SrCu$_{2}$SiAs (space group I4mm, #107) | DFT (PBEsol) | electrical resistivity at 300 K: 16 micro-ohm cm
CsOsIrP2 (space group I-4m2) | DFT (r2SCAN) | unscreened intraband plasma energy: 2.81 eV | minimum unscreened plasma energy over polarizations: 0.59 eV | energy of the lowest-lying plasmon: 0.86 eV | spectral width of the transmission window above the plasmon: 0.00 eV | solar energy absorption of an opaque layer: 64 % | daylight transmittance of a 10 nm film: 36 %
Rb2CaPd3F12 (space group C2/m) | DFT (r2SCAN) | cohesive energy of the solid: 3.77 eV atom⁻¹ | crystallographic density D$_{x}$: 4.19 g/cm³
ordered Ta$_{1.5}$Nb$_{0.5}$Rh$_{2}$In (space group Amm2, #38), -0.8% isotropic strain within the (010) plane | DFT (PBEsol) | lowest zone-centre optic mode frequency (negative when imaginary): 69.91 cm⁻¹
Ca3SiO5 (space group Cm) | DFT (r2SCAN) | E above hull: 56 meV per atom | cohesive energy of the solid: 6.04 eV atom⁻¹ | crystallographic density D$_{x}$: 3.19 g/cm³ [measured: Ca3SiO5 (phase not stated): density 3.15 g/cm³]
YInBi$_{2}$ (space group P4/mmm, #123) | r²SCAN+rVV10 | V$_{zz}$(Y): -1.73 ×10²¹ V/m² | asymmetry parameter η of the Y EFG tensor: 0.00 | V$_{zz}$(In): 3.42 ×10²¹ V/m² | asymmetry parameter η of the In EFG tensor: 0.00 | unsigned quadrupole coupling constant (QCC) of In: 63.9 MHz | highest In NQR frequency: 10.6 MHz
vertical PtTeSe/ZrSe$_{2}$ heterostructure of monolayers | r²SCAN+rVV10 | binding energy between the layers: 14.64 meV/Å^2 | interlayer spacing: 3.347 Å | interface dipole Δ: -0.028 eV
AlB$_{12}$C$_{2}$ (space group Cm, #8), at a temperature of 600 K | DFT (r2SCAN) | lattice contribution to the thermal conductivity along a within one grain of size 100 nm: 9.7 W/m·K | b-axis κ$_{ph}$ within one 100 nm crystallite: 11 W/m·K | lattice thermal conductivity along the c axis within a single 100 nm grain: 9.5 W/m·K
413 MAX phase AlTi$_{4}$N$_{3}$, at a temperature of 300 K | DFT (r2SCAN) (remark: metallic, and in good metals electrons carry most of the heat; the lattice part leaves out scattering by electrons, so may be too high) | Wiedemann–Franz electronic thermal conductivity at 300 K: 16 W/m·K | lattice contribution to the thermal conductivity parallel to a: 40 W/m·K | κ$_{L}$ along b: 40 W/m·K | lattice thermal conductivity along [001]: 16 W/m·K [measured: thermal conductivity 12 W/(m K) (ceramic)]
B$_{5}$N$_{2}$PAs$_{2}$ (space group Cm, #8) | DFT (r2SCAN) | calculated band gap: 0.8 eV
FeBiO$_{4}$ (space group I4$_{1}$/a, #88), under 3 GPa | hybrid DFT (HSE06) (remark: doubtful: the run may have ended in a false, metastable or unconverged electronic or spin state) | average volume per atom: 12 Å3/atom
YAgSn (space group P6$_{3}$mc, #186) | HSE06 + spin-orbit coupling | undoped electrical conductivity over relaxation time at 300 K: 73 ×10¹⁸ per Ω m s | undoped electrical conductivity over relaxation time at 600 K: 73 ×10¹⁸ per Ω m s | undoped electrical conductivity over relaxation time at 900 K: 74 ×10¹⁸ per Ω m s
ordered AgIn$_{0.5}$Al$_{0.5}$Se$_{2}$ (space group I$\bar{4}$, #82), interstitial hydrogen, at the chemical potential limit most favorable to the defect | r²SCAN+rVV10 with HSE06 band edges | formation energy ΔE$_{f}$ with the Fermi level at the center of the bandgap: 1.45 eV
1T-SiTe$_{2}$ | PBEsol + spin-orbit coupling | superconducting transition temperature for μ* = 0.10: 4.1 K | superconducting transition temperature for μ* = 0.16: 2.3 K
Ta3CrAl2C2 (space group P3m1) | PBEsol+DMFT | largest long-lived d-shell local moment in the paramagnetic state: 0.388 Bohr magnetons | highest instantaneous on-site magnetic moment of the d electrons: 1.994 Bohr magnetons
Ti$_{6}$MnRu$_{5}$ (space group Immm, #71) | DFT (r2SCAN) | volume-normalized absorption cross section of a small nanosphere in water (400–700 nm): 6.6 μm²/μm³ | volume-normalized absorption cross section of a small nanosphere in water (700–1350 nm): 2.6 μm²/μm³
Ba$_{2}$AgBi (space group Fm$\bar{3}$m, #225), conduction-band electrons | HSE06 + spin-orbit coupling | thermoelectric power (TEP) at 600 K with doping of 1e+18 per cubic centimetre: -58 μV K⁻¹ | thermoelectric power (TEP) at 600 K with doping of 1e+19 per cubic centimetre: -196 μV K⁻¹ | thermoelectric power (TEP) at 600 K with doping of 1e+20 per cubic centimetre: -170 μV K⁻¹ | thermoelectric power (TEP) at 600 K with doping of 1e+21 per cubic centimetre: -44 μV K⁻¹
Ti$_{2}$AlN MAX phase, +0.5% isotropic strain within the (0001) plane | PBEsol+DMFT | calculated band gap: 0.0 eV [measured: unstrained Ti2AlN (MAX phase, P63/mmc): band gap 0 eV (a metal, no gap)]
Mg$_{2}$PdCu$_{2}$ (space group R$\bar{3}$m, #166) | DFT (r2SCAN) | unsigned quadrupole coupling constant (QCC) of Pd: 159 MHz | highest Pd NQR frequency: 47.6 MHz | V$_{zz}$(Cu): -1.88 ×10²¹ V/m² | asymmetry parameter η of the Cu EFG tensor: 0.00 | unsigned quadrupole coupling constant (QCC) of Cu: 10.0 MHz | highest Cu NQR frequency: 5.01 MHz
Hf$_{2}$ON$_{2}$ (space group P1, #1) | r²SCAN shifted to the HSE06 gap | long-wavelength limit of the optical refractive index n$_{∞}$: 2.48 | ε$_{∞}$: 6.14 | refractive index at a wavelength of 589 nm: 2.58 | static electronic birefringence: 0.033 | refractive-index anisotropy at 589 nm: 0.040 | Abbe number V$_{d}$: 21
La3Ir4Al7 (space group C2/m) | DFT (r2SCAN) | interband contribution to ε$_{2}$ at 3 eV: 13 | interband contribution to ε$_{2}$ at 5 eV: 8.2
Ba$_{2}$InNbO$_{6}$ (space group Fm$\bar{3}$m, #225) | hybrid DFT (HSE06) | calculated band gap: 5.2 eV
Sr3In2As4 (space group C2/c), at 300 K | r²SCAN+rVV10 | lattice contribution to the thermal conductivity along a within one grain of size 100 nm: 0.87 W/m·K | b-axis κ$_{ph}$ within one 100 nm crystallite: 0.94 W/m·K | lattice thermal conductivity along the c axis within a single 100 nm grain: 0.74 W/m·K
Ru$_{2}$In$_{2}$Ga (space group P4/mbm, #127) | DFT (r2SCAN) | G: 62.4 GPa | elastic modulus (E): 165 GPa | Poisson's ratio ν: 0.32 | crystallographic density D$_{x}$: 9.60 g/cm³ | bulk modulus B: 151 GPa | Ranganathan–Ostoja-Starzewski anisotropy index: 0.26
Na$_{2}$LaYTe$_{4}$ (space group P2/m, #10) | hybrid DFT (HSE06) | calculated band gap: 1.9 eV
ordered InBr$_{0.5}$Cl$_{0.5}$ (space group Amm2, #38) | r²SCAN+rVV10 shifted to the HSE06 gap | calculated onset energy in excess of the band gap E$_{g}$: 0.57 eV | photon energy at which the direct absorption coefficient reaches 10 μm⁻¹: 2.71 eV | coefficient of direct absorption for 589 nm light: 4.3 per μm | η$_{max}$ of an ideal 0.5 μm thick solar cell (direct transitions only): 17.5 %
MnVBr$_{4}$ (space group P2/m, #10) | r²SCAN+U+rVV10 shifted to the HSE06 gap | refractive index n$_{c}$ at 589 nm: 1.96 | refractive index n at 11° from [010] (λ = 589 nm): 2.03 | 589 nm refractive index along an indicatrix axis inclined at 11° to a: 2.03
Na$_{3}$U$_{3}$TaN$_{8}$ (space group R$\bar{3}$m, #166) | hybrid DFT (HSE06) | calculated band gap: 2.2 eV
Na$_{3}$Mn$_{2}$CrTe$_{6}$ (space group C2/m, #12) | r²SCAN+rVV10 | magnetic moment: 0.9 μ_B/atom
La$_{3}$AsTe$_{6}$ (space group Cmc2$_{1}$, #36) | r²SCAN+rVV10 | average QTAIM atomic volume of La: 23.9 Å^3 | average QTAIM atomic volume of As: 25.7 Å^3 | average QTAIM atomic volume of Te: 43.9 Å^3
CoTiO$_{3}$ (space group Pnma, #62), lattice fixed to that of MnTiO$_{3}$ | GW (G₀W₀@HSE06) | calculated band gap: 2.8 eV [measured: unstrained CoTiO3 (R-3): band gap 2.25 eV]
Ge$_{3}$TeSe$_{2}$ (space group P3m1, #156), nitrogen-on-tellurium substitution, at the chemical potential limit most favorable to the defect | r²SCAN+rVV10 with HSE06 band edges | formation energy ΔE$_{f}$ with the Fermi level at the center of the bandgap: 1.59 eV